Within DFT-LDA, AlNbO4 (Cmmm) is found to have a unit cell volume (12 atoms) of 121.0 Å³ and a volume per atom of 10.08 Å³.
L10 PtHg was studied in PBE0, where its cell volume V equals 35.10 Å³, its number of formula units Z equals 1 and its volume per atom equals 17.55 Å³.